DFT results

With r²SCAN+rVV10, we obtain for Ba4O3 [P-43m] a barium phonon band centre of 90 cm-1 and an oxygen phonon band centre of 259 cm-1.